Simulation summary

[derived from HSE06, and from the study of doping limits (r²SCAN, against HSE06's band edges)] pyrochlore calcium pyrotantalate: energy difference between the n-type and p-type doping limits = 2.80 eV